Simulation summary

La2NiAu [P21/m] was studied in r2SCAN meta-GGA, where its states at the Fermi level equals 0.79 per eV per atom.
AgCl<sub>6</sub>Li<sub>2</sub>Mn [P1, No. 1] was studied in r²SCAN+U, where its states at the Fermi level equals 0.15 per eV per atom.
GaTaZn [Amm2, No. 38] was studied in r2SCAN meta-GGA, where its states at the Fermi level equals 0.19 per eV per atom.
Within r2SCAN meta-GGA, GaPd<sub>5</sub>Se [P4/mmm, No. 123] is found to have a states at the Fermi level of 0.54 per eV per atom.
AuZnZr<sub>2</sub> [Amm2, No. 38] was studied in r2SCAN meta-GGA, where its states at the Fermi level equals 0.93 per eV per atom.
In<sub>3</sub>La<sub>4</sub>Sn [Pmm2, No. 25] was studied in r2SCAN meta-GGA, where its states at the Fermi level equals 0.61 per eV per atom.
Within r2SCAN meta-GGA, PtS<sub>5</sub>Y<sub>7</sub> [Cmcm, No. 63] is found to have a states at the Fermi level of 0.44 per eV per atom.
Within r2SCAN meta-GGA, Sc4Ag2InGa [R-3m] is found to have a states at the Fermi level of 0.59 per eV per atom.
Within r2SCAN meta-GGA, Ni<sub>5</sub>Zn<sub>7</sub>Zr [Imm2, No. 44] is found to have a states at the Fermi level of 0.54 per eV per atom.
CrMoNbW [F-43m, No. 216] was studied in r2SCAN meta-GGA, where its states at the Fermi level equals 0.58 per eV per atom.
Br<sub>6</sub>I<sub>2</sub>KLi [P1, No. 1] was studied in r²SCAN+rVV10, where its states at the Fermi level equals 0.10 per eV per atom.
As<sub>3</sub>Ca<sub>2</sub>MnNi<sub>4</sub> [P-4m2, No. 115] was studied in r2SCAN meta-GGA, where its states at the Fermi level equals 0.54 per eV per atom.
CuGaY [P6<sub>3</sub>/mmc, No. 194] was studied in r2SCAN meta-GGA, where its states at the Fermi level equals 0.52 per eV per atom.
CoHfInRh [F-43m, No. 216] was studied in r2SCAN meta-GGA, where its states at the Fermi level equals 0.29 per eV per atom.
Ga<sub>4</sub>PdSc [Cmcm, No. 63] was studied in r2SCAN meta-GGA, where its states at the Fermi level equals 0.25 per eV per atom.
C<sub>2</sub>GaSiV<sub>4</sub> [P-6m2, No. 187] was studied in r2SCAN meta-GGA, where its states at the Fermi level equals 0.41 per eV per atom.
Within r2SCAN meta-GGA, CrPt<sub>6</sub>Rh<sub>5</sub> [Immm, No. 71] is found to have a states at the Fermi level of 1.29 per eV per atom.
La5Sn2Ge [Pbam] was studied in r2SCAN meta-GGA, where its states at the Fermi level equals 0.52 per eV per atom.
Within r2SCAN meta-GGA, Al<sub>4</sub>Sc<sub>3</sub>Zn<sub>2</sub> [C2/m, No. 12] is found to have a states at the Fermi level of 0.47 per eV per atom.
Within r2SCAN meta-GGA, Ba<sub>2</sub>Pd<sub>6</sub>PtSb [C2/m, No. 12] is found to have a states at the Fermi level of 0.40 per eV per atom.
UTe4Cl6 [C2/m] was studied in r²SCAN+rVV10, where its states at the Fermi level equals 0.48 per eV per atom.
Within r2SCAN meta-GGA, CaMg3Cu2 [P6/mmm] is found to have a states at the Fermi level of 0.46 per eV per atom.
Within r2SCAN meta-GGA, GeNi<sub>4</sub>Sn<sub>3</sub>Sr<sub>2</sub> [P-4m2, No. 115] is found to have a states at the Fermi level of 0.56 per eV per atom.
Within r2SCAN meta-GGA, Ca<sub>2</sub>InPd<sub>5</sub> [I4/mmm, No. 139] is found to have a states at the Fermi level of 0.22 per eV per atom.